Calculated properties

compound; symmetry; theory; result; experiment
orthorhombic Mn; #63; DFT (r2SCAN); "shear modulus 41.1 GPa; Young's modulus 103 GPa; Poisson ratio 0.26; density 6.10 g/cm³; hydrostatic bulk modulus 71.2 GPa; universal anisotropy index 2.5"; "Mn (I-43m): Young's modulus = 196.13 GPa (298 K), Poisson's ratio = 0.24 (polycrystal, derived from measured elastic moduli), bulk modulus = 118 GPa (293 K); Mn (cubic): density = 7.3 g/cm³; Mn (α, I-43m): shear modulus = 79.5 GPa"
tetragonal ZrPtCoZn; #119; hybrid DFT (HSE06); formation energy -0.79 eV per atom; -